First-principles data

With r²SCAN+rVV10, we obtain for Cs4Nb2O7 in P-3m1 a unit cell volume of 305.0 Å³ and a number of formula units Z of 1. With r2SCAN, we obtain for Zn3SeTe2 in Pmm2 a unit cell volume of 318.6 Å³, a number of atoms in the cell of 12 and a volume per atom of 26.55 Å³. With r2SCAN, we obtain for In3BN3P in P3m1 a unit cell volume (8 atoms) of 118.6 Å³ and a volume per atom of 14.82 Å³. Calculations on Rb2BaCd2O4 in C2/m with MS1 yield a unit cell volume (Z = 2) of 391.7 Å³.